First-principles data

According to DFT-r2SCAN, Ni2BaP2 (Fddd, no. 70) has a d_NN(Ni–P) of 2.24 angstrom and a d_NN(Ba–P) of 3.22 angstrom.

At the DFT-PBEsol level, NiY (Pm-3m, no. 221) shows an electron mean free path at 300 K of 8.319 nm.

According to DFT-r2SCAN, CaAgAl2 (R-3m) has an ε_2^inter(0.5 eV) of 60, an ε_2^inter(0.75 eV) of 44, an ε_2^inter(1 eV) of 44, an ε_2^inter(1.25 eV) of 32, an ε_2^inter(1.5 eV) of 25 and an ε_2^inter(2 eV) of 18.

At the DFT-r2SCAN level, Hf5Ga2N3 (R-3m, no. 166) shows a volume per atom of 14.6 A^3/atom.

At the DFT-r2SCAN level, RhAlCa2O6 (P21/c, no. 14) shows a bulk-to-shear modulus ratio of 2.03, a P-wave velocity V_P of 8.08 km s⁻¹, a transverse wave speed c_T of 4.40 km s⁻¹, a v_m of 4.91 km s⁻¹, a Debye temperature T_D of 664 K and a minimum lattice contribution to the thermal conductivity of 1.9 W/mK.

According to PBEsol+DMFT at 600 K with a fixed double counting, MnV2 (I4/mmm, no. 139) (double counting: fixed, bands: pbesol, kelvin: 600) has a proportion of states on the magnetic ions at the poorer edge of the DMFT band gap, defined as 0 if the gap is absent or set by a broad band of 0.00 % and a DMFT average long-lived local moment per Mn atom of 0.07 μB.

At the DFT-r2SCAN level, Ba3Si6O9N4 (P3, no. 143) shows a bulk-to-shear modulus ratio of 1.63, a P-wave velocity V_P of 6.37 km s⁻¹, a transverse wave speed c_T of 3.70 km s⁻¹, a v_m of 4.11 km s⁻¹, a Debye temperature T_D of 506 K and a minimum lattice contribution to the thermal conductivity of 1.3 W/mK.

According to DFT-r2SCAN, lanarkite-type MoPb2O5 has an effective mass of holes at 2° to the c-axis of 1.4 m0, a hole mass along the b-axis of 1.8 m0 and a m_h* (2° from a*) of 41 m0.

According to r2SCAN+rVV10, Ca2AgBi (P4/mmm) has a V_zz at the Bi nucleus of -26.0 ×10²¹ V/m², a η_Q(Bi) of 0.00, an absolute value of the nuclear quadrupole coupling constant of bismuth of 265 MHz and a position of the highest-frequency peak in the bismuth NQR spectrum of 44.1 MHz.

At the r2SCAN+U level, TaCe6O12 (R-3, no. 148) shows a saturation magnetic polarisation J_s of 0.20 T and a spin polarisation P(E_F) of 100 %.

According to DFT-r2SCAN, Ni2MoB4 (Immm, no. 71) has an avg. Bader vol. (Mo) of 11.0 Å^3, an avg. Bader vol. (Ni) of 9.3 Å^3 and an avg. Bader vol. (B) of 7.2 Å^3.

According to DFT-r2SCAN, AlIrRuSc (F-43m, no. 216) has a Sc 3d partial density of states at the Fermi level per eV per Sc atom of 0.42, a Ru 4d partial density of states at the Fermi level per eV per Ru atom of 0.87, an Ir 5d partial density of states at the Fermi level per eV per Ir atom of 0.38 and an Al 3p partial density of states at the Fermi level per eV per Al atom of 0.41.

At the DFT-r2SCAN level, RuCr2Se4 (P-1, no. 2) shows a C24 of -0.3 GPa, a C25 of -2.7 GPa, a C26 of -3.4 GPa, a C34 of -0.7 GPa, a C35 of -6.9 GPa and a C36 of 2.2 GPa.

According to DFT-r2SCAN, MnCu2AgS4 (I-42m, no. 121) has a silver site moment of -0.10 μB, a copper site moment of -0.28 μB, a manganese site moment of 3.14 μB and a sulfur site moment of -0.16 μB.

At the strained cells' stresses (r2SCAN+rVV10) level, AuZnAgSiTe4 (I-4, no. 82) (temperature: 300, bands: hse06, carriers: electrons, doping: 19) shows a longitudinal elastic constant supplied to AMSET of 79 GPa.

At the DFT-PBEsol level, ordered Si0.5Ge0.5O2 (P1, no. 1) (-0.5% biaxial strain in the (100) plane) (remark: without LO-TO splitting) shows a highest-frequency Γ mode without LO–TO splitting of 1088 cm-1.

According to r2SCAN+rVV10, NpPd2Cs2Se4 (C2/m, no. 12) has a modulus of the Np atomic spin moment with SO coupling of 2.94 μB and a net spin magnetic moment including spin–orbit interaction of 2.55 μB per formula unit.

At the Boltzmann equation in r2SCAN+rVV10 level, InCd2AgSe4 (I-42m, no. 121) shows a r2SCAN BTE coherent share of κ_lat at 300 K of 8.09 %, a ratio of the largest to the smallest principal lattice thermal conductivity at 300 K in r2SCAN with van der Waals interactions of 1.09, a vdW-corrected r2SCAN phonon thermal conductivity κ_ph in the direction of poorest heat conduction at 300 K of 1.38 W/mK, a r2SCAN+vdW average phonon linewidth-to-frequency ratio at 300 K of 3.7 % and an average lattice thermal conductivity at 300 K from the Boltzmann transport equation with r2SCAN of 1.42 W/mK.

According to r2SCAN+rVV10, MoSi2 (101) grown on monoclinic Ga2O3 (100) (remark: this method failed a lab check: work of separation) has an ideal work of separation of 0.897 J m⁻².

At the DFT (LDA) level, SnBr2 (Pnma, no. 62) (+3% uniaxial strain along [001]) shows a strain energy E_s of 0.725 meV per atom and a stress along the uniaxial loading direction (positive for tension) of 0.247 GPa.

According to r2SCAN shifted to the HSE06 gap, weberite GaCuNa2F7 has a direct optical absorption onset E_onset at 1 μm⁻¹ of 4.77 eV, a calculated absorption edge offset above E_g of 0.11 eV, a direct optical absorption onset E_onset at 10 μm⁻¹ of 6.27 eV, a linear absorption coefficient (direct transitions, 589 nm) of 0.00 per μm and an ideal solar cell efficiency for a 0.5 μm thick absorber with direct absorption only of 0.0 %.

According to DFT-r2SCAN, a neutral Ca vacancy in Ca3SiO (Pnma) (site 4c at -0.0 0.25 0.04, Ca-rich) has a defect formation energy of 1.62 eV.

According to rVV10, Ti3S2Se4 (P3m1, no. 156) (+1% biaxial strain in the (0001) plane) has a wavenumber of the lowest-lying optical phonon at the Brillouin zone centre (negative if imaginary) of 25.09 cm-1.

According to DFT-r2SCAN, SnAuNb2 (P4/mmm, no. 123) has a C11 of 199 GPa, a C12 of 187 GPa, a C13 of 126 GPa, a C33 of 250 GPa, a C44 of 92.2 GPa and a C66 of 112 GPa.

According to r2SCAN+U, Cr2FeAgO8 (P-3m1, no. 164) has a 2p-projected electron count per O site in the occupied bands of 4.7 and a mean energy of the filled oxygen 2p states measured from the valence band edge of -3.04 eV.

At the r2SCAN+rVV10 level, HfMn2Se6 (C2/m, no. 12) shows a distance to the convex hull of 26 meV per atom, an E_coh of 4.26 eV/atom, a ρ_calc of 6.24 g cm⁻³ and an energy of formation including the spin-orbit interaction of -0.945 eV/atom.

According to DFT-HSE06, an indium substitutional on zinc in AlZnLa3S7 (P63, no. 173) has a trap level E_t − E_v (0/+) of 2.30 eV, a trap depth E_c − E_t (0/+) of 1.01 eV, a trap level E_t − E_v (−/0) of 2.34 eV and a trap depth E_c − E_t (−/0) of 0.97 eV.

According to r2SCAN+rVV10, C12H24MgO2 (P-1, no. 2) has an electron effective mass along an axis tilted 13 degrees from [110] of 2.4 m0, an electron effective mass along an axis tilted 12 degrees from [1−10] of 3.1 m0 and an electron effective mass in a direction tilted 8 degrees from the perpendicular to the ab plane of 6.4 m0.

According to DFT-HSE06, MnVBr4 (P2/m) has a calculated direct gap E_g^dir of 3.98 eV.

According to DFT-r2SCAN, the (11-24) Mo3TaN6 surface (P63/mcm, no. 193) has a WF of 4.94 eV.

At the DFT-r2SCAN level, Nb4C3 (R3m, no. 160) shows a L* (CIELAB colour) of 78, a CIELAB a* (+ red, − green) of 1, a CIELAB b* of 5 and a C* of 5.

At the r2SCAN+rVV10 with HSE06 band edges level, Li on Sr's site in Sr3AlAs3 (Cmce) (site 8f at 0 0.17 0.15) (remark: further charges may be stable) shows a number of unpaired electrons per defect of charge 0 of 1 and a number of unpaired electrons per defect of charge -1 of 0.00.